Calculations on 3R-AgInO2 with GGA-PBEsol yield a lowest ω_opt(Γ) (< 0 if imaginary) of 84.17 cm⁻¹, a mean κ_lat (T = 300 K) of 18.99 W/(m·K), a phonon thermal conductivity κ_ph in the plane normal to c at 300 K of 16.47 W/(m·K), a c-axis component of the lattice thermal conductivity tensor at 300 K of 24.02 W/(m·K) and a κ_l,avg (300 K, no isotope scattering) of 19.07 W/(m·K). Calculations on TiTaGe2 (Pmmm) with GGA-PBEsol yield a lowest ω_opt(Γ) (< 0 if imaginary) of 96.07 cm⁻¹.